B2 NdHg(100)/stannite-type Cu2CdGeTe4(001) junction
functional: r²SCAN+rVV10
remark: this method failed a lab check: work of separation
work of separation: 2.34 J/m²